Calculated properties

Hf₃ZrS₈ [P3̄m1] was studied in BEEF-vdW, where its cell volume equals 291.5 Å³ and its number of atoms in the cell equals 12.